[PET-OMat-S (machine-learned potential)] gold nickel fluoride AuNiF₆ [R3̄]: volume of the conventional unit cell (hexagonal axes, Z = 3) = 323.3 Å³
[DFT (r2SCAN)] Ta2CuGa3 [P63/mmc]: volume of the conventional unit cell = 175.6 Å³, number of formula units Z = 2
[MACE-MPA-0+D3(BJ) (machine-learned potential)] ZnBaAsH [P3m1]: volume of the conventional unit cell = 81.12 Å³, number of formula units Z = 1
[DFT (PBEsol)] Ga₅P₂As₂Sb [Imm2]: volume of the conventional unit cell (20 atoms) = 452.8 Å³
[DFT (PBEsol)] intermetallic ScTiCu [Cmmm]: volume of the conventional unit cell = 200.1 Å³, number of atoms in the cell = 12
[vdW-DF2] Cd₅S₃Se₂ [R3m]: volume of the conventional unit cell (hexagonal axes) = 870.1 Å³, number of atoms in the cell = 30, volume per atom = 29.00 Å³
[DFT (PBE)] Ge₂ZrTiO₆ [I4mm] (remark: doubtful): volume of the conventional unit cell (20 atoms) = 281.2 Å³, volume per atom = 14.06 Å³
[Stillinger-Weber (force field)] wurtzite GaN: volume of the conventional unit cell = 45.93 Å³, number of atoms in the cell = 4
[r²SCAN+rVV10] Na₃SbO [Pnnm]: volume of the conventional unit cell (60 atoms) = 1408 Å³
[DFT (r2SCAN)] V3O7 [P1]: volume of the conventional unit cell = 251.4 Å³, number of formula units Z = 2, volume per atom = 12.57 Å³
[r²SCAN+rVV10] CH [Pnma]: volume of the conventional unit cell = 68.32 Å³, number of atoms in the cell = 8, volume per atom = 8.540 Å³
[r²SCAN+rVV10] AlCuIBr₃ [P1]: volume of the conventional unit cell (6 atoms) = 179.7 Å³
[SevenNet-0 (machine-learned potential)] SnAg₂SrS₃Se [P2]: volume of the conventional unit cell (16 atoms) = 408.1 Å³
[DFT (PBEsol)] intermetallic La₄Pd₂Zn₃Ag₃ [Fmm2]: volume of the conventional unit cell = 1075 Å³, number of atoms in the cell = 48
[DFT (PBEsol)] CrB-type PdZr: volume of the conventional unit cell (8 atoms) = 148.0 Å³, volume per atom = 18.50 Å³
[hybrid DFT (HSE06)] intermetallic TiMo₆ [Fmmm]: volume of the conventional unit cell (Z = 4) = 433.0 Å³
[hybrid DFT (HSE06)] ScCu5 [F-43m]: volume of the conventional unit cell (Z = 4) = 329.3 Å³, volume per atom = 13.72 Å³
[DFT (PBEsol)] ScW5 [C2/m]: volume of the conventional unit cell = 193.8 Å³, number of formula units Z = 2, volume per atom = 16.15 Å³
[r²SCAN+rVV10] francium lanthanum mercury sulfide FrLaHgS₃ [Cmcm]: volume of the conventional unit cell = 742.6 Å³, number of formula units Z = 4, volume per atom = 30.94 Å³
[PET-OMat-S (machine-learned potential)] BaSrZr2O6 [Fm-3m]: volume of the conventional unit cell = 594.8 Å³, number of atoms in the cell = 40
[revPBE] intermetallic NbIrAl₂ [I4̄m2]: volume of the conventional unit cell = 125.7 Å³, number of formula units Z = 2
[rigid-ion Morse (force field)] lithium oxide Li₂O [Pnma]: volume of the conventional unit cell = 93.22 Å³, number of formula units Z = 4, volume per atom = 7.768 Å³
[hybrid DFT (HSE06)] intermetallic CrW₂ [C2/m]: volume of the conventional unit cell = 173.2 Å³, number of atoms in the cell = 12
[DFT (PBEsol)] cadmium rhodium bromide CdRhBr₆ [R3̄]: volume of the conventional unit cell (hexagonal axes) = 614.9 Å³, number of formula units Z = 3
[DFT (r2SCAN)] intermetallic Y₂Zr₄Pt₅Rh [I4/mmm]: volume of the conventional unit cell (24 atoms) = 469.5 Å³
[MACE-MPA-0 (machine-learned potential)] Si2CSn [Ama2]: volume of the conventional unit cell (Z = 4) = 280.0 Å³, volume per atom = 17.50 Å³
[rMS-RPBEl] intermetallic TaMnIr₂ [I4̄m2] (remark: not the ground state): volume of the conventional unit cell (Z = 2) = 116.0 Å³
[SCAN] rutile-type CaCl₂: volume of the conventional unit cell (Z = 2) = 168.7 Å³
[DFT (r2SCAN)] HfSnB₂O₆ [R3̄]: volume of the conventional unit cell (hexagonal axes, 30 atoms) = 361.2 Å³
[PET-MAD-S 1.6 (machine-learned potential)] silver zinc iodide Ag₂ZnI₄ [Aem2]: volume of the conventional unit cell = 1003 Å³, number of formula units Z = 4, volume per atom = 35.83 Å³
[DFT (PBEsol)] cadmium zinc selenide CdZn₃Se₄ [Amm2]: volume of the conventional unit cell = 399.8 Å³, number of formula units Z = 2
[MACE-MPA-0 (machine-learned potential)] cesium manganese bromide Cs₂MnBr₄ [I4/mmm] (remark: not the ground state): volume of the conventional unit cell = 554.6 Å³, number of formula units Z = 2